- CaMnSb$_{2}$ (P4/nmm): r2SCAN+rVV10 energy above the ground-state hull 0.0 meV per atom, E$_{coh}$ 3.51 eV atom⁻¹, Fermi-level density of states 0.15 per eV per atom, unenhanced Sommerfeld coefficient γ 1.44 mJ/(mol K²), ρ 5.49 g/cm^3, heat of formation with spin-orbit effects included -0.694 eV atom⁻¹; vs measured: CaMnSb2 (SrZnSb2 type, Pnma): density = 5.43 g/cm³ (single crystal, X-ray density, X-ray diffraction)
- IrSe$_{4}$Te (C2/m): r2SCAN+rVV10 energy above the ground-state hull 56 meV per atom, E$_{coh}$ 3.66 eV atom⁻¹, Fermi-level density of states 0.36 per eV per atom, unenhanced Sommerfeld coefficient γ 5.04 mJ/(mol K²), ρ 7.65 g/cm^3, heat of formation with spin-orbit effects included -0.170 eV atom⁻¹